Computed values

We ran Boltzmann equation in r2SCAN+rVV10 on stannite Cu2CdSiTe4 and found that its share of the lattice thermal conductivity that is tunnelling between modes at 300 K by the Boltzmann equation in r2SCAN is 2.00 %, its ratio of the best direction's lattice thermal conductivity to the worst's at 300 K by the Boltzmann equation in r2SCAN is 1.28, its lattice thermal conductivity in its worst direction at 300 K by the Boltzmann equation in r2SCAN is 4.18 W/(m K), its mean width of the phonons, as a share of their frequency, at 300 K by the Boltzmann equation in r2SCAN is 1.60 %, its mean lattice thermal conductivity at 300 K by the Boltzmann equation in r2SCAN is 4.97 W/(m K) and its mean lattice thermal conductivity in r2SCAN with dispersion forces at 300 K in grains of 20 nm is 1.366 W/(m K). We ran DFT (r2SCAN) on cubic K2AcReO6 in No. 225 and found that its energy above hull is 61 meV/atom, its cohesive energy is 5.35 eV/atom, its density is 5.98 g/cm³ and its formation energy with spin-orbit coupling is -2.360 eV/atom. In experiments on V2O5 (Pmmn), the formation enthalpy is -373 kcal/mol (298 K). When V2O5 in P21/c is calculated with r2SCAN+rVV10, the energy of formation is -2.44 eV per atom. We ran r2SCAN+rVV10 on tetragonal CaCeBi in No. 139 and found that its cohesive energy is 3.89 eV/atom, its density is 6.86 g/cm³ and its formation energy with spin-orbit coupling is -0.827 eV/atom. When orthorhombic HfFeCo in No. 74 is calculated with r2SCAN+SOC, the orbital moments (spins along c, Fe) is 0.057 μB, the orbital moments (spins along c, Co) is 0.101 μB, the orbital moments (spins along b, Fe) is 0.048 μB and the orbital moments (spins along b, Co) is 0.095 μB. When orthorhombic NiPdPb3 in No. 62 is calculated with DFT (PBEsol), the shear modulus is 25 GPa and the Young's modulus is 69 GPa. When orthorhombic Hf2Zr2FeCoNi2 in No. 38 (2/2 superlattice) is calculated with SevenNet-0 (machine-learned potential), the volume is 16.3 Å³ per atom. We ran r2SCAN+rVV10 on P21/c Pt5Se4(001) on P63/mmc Ru(0001) and found that its work of separation is 2.52 J/m², its shortest distance across is 2.45 Å and its contact potential is 0.262 eV. When the (0001) surface of rhombohedral HfZr3Ru4 in No. 166 (Zr termination above Ru, Zr, Ru and Hf) is calculated with DFT (r2SCAN), the work function is 2.97 eV. When Ga4P3As in P3m1 (+1% biaxial strain in the (11-20) plane, other dimensions held) is calculated with PET-MAD-S 1.6 (machine-learned potential), the energy relative to the unstrained cell is 2.391 meV/atom and the mean in-plane stress, positive in tension is 1.795 GPa. When the 121Sb Mössbauer spectrum of tetragonal PdGaSb in No. 131 is calculated with DFT (r2SCAN), the isomer shift against InSb (Sb) is -1.52 mm/s, the quadrupole coupling (Sb) is -2.11 mm/s, the field gradient Vzz (Sb) is 4.82 ×10²¹ V/m² and the field gradient's asymmetry (Sb) is 0.00. When Fe3PtNi2 in Pmma is calculated with BEEF-vdW (remark: doubtful: it includes the strain energy of another functional's geometry), the energy of formation is -0.09 eV per atom. When Ir/CdS(0001) is calculated with DFT (r2SCAN), the interface energy is 1.46 J/m². We ran r2SCAN+rVV10 on CdF2(110) [Fm-3m] with a NbRh3(110) [Pm-3m] overlayer (remark: this method failed a lab check: work of separation) and found that its work of separation is 2.09 J/m². We ran DFT (r2SCAN) on tetragonal CdNpMoO6 in No. 102 and found that its hole mass (in the ab plane) is 25 m_e and its hole mass (along c) is 20 m_e. When Ta3N5(001) [Cmcm] with a RbHoS2(0001) [R-3m] overlayer is calculated with r2SCAN+rVV10, the work of separation is 0.256 J/m², the shortest distance across is 3.28 Å and the interface dipole is -1.69 eV. When orthorhombic SmPtGe in No. 59 is calculated with DFT (r2SCAN), the resistivity times mean free path along worst axis is 44.0 ×10⁻¹⁶ Ω m². When Fm-3m Xe(110) on P4/ncc Sr3SiO5(110) is calculated with r2SCAN+rVV10, the work of separation is 0.182 J/m², the shortest distance across is 3.39 Å and the interface dipole is -0.0218 eV. We ran r2SCAN+rVV10 on Si(100) [Fd-3m] with a Ca4P2O(001) [I4/mmm] overlayer, lattice match 3 and found that its shortest distance across is 2.37 Å and its interface dipole is -2.18 eV. We ran r2SCAN+rVV10 on the (0001) surface of Mn3Cr2Te8 in P-3m1 (ending in half a plane of Cr over 3 Te) and found that its moment within spheres of topmost atoms (Cr) is 3.75 μB and its moment within spheres of topmost atoms (Mn) is 3.89 μB. When a Nb_{Zr} center in rhombohedral Mg3Zr2 in No. 166 (1 of 14 replaced) is calculated with DFT (r2SCAN), the substitution energy is 0.64 eV. We ran DFT (r2SCAN) on monoclinic La2CoRh2Ni in No. 12 (ε_[010] = +0.8%, uniaxial) and found that its volume is 17.3 Å³ per atom. When triclinic CuAgCdSnS2Se2 in No. 1 is calculated with DFT (PBEsol), the shear modulus (Hill average) is 18.71 GPa, the Young's modulus (Hill average) is 51.04 GPa, the highest zone-centre vibration of the computed cell is 318.8 cm⁻¹, the energy of mixing from Ag2CdSnS2Se2 and Cu2CdSnS2Se2 in the C2 structure is -2.428 meV/atom, the Poisson's ratio (Hill average) is 0.364 and the longitudinal speed of sound in a polycrystal is 4.006 km/s. When orthorhombic La2Pt3Ge in No. 69 is calculated with DFT (r2SCAN), the states at the Fermi level per eV per atom of its element (La 5d) is 0.33, the states at the Fermi level per eV per atom of its element (La 4f) is 0.052, the states at the Fermi level per eV per atom of its element (Pt 5d) is 0.17, the states at the Fermi level per eV per atom of its element (Ge 4s) is 0.016 and the states at the Fermi level per eV per atom of its element (Ge 4p) is 0.56.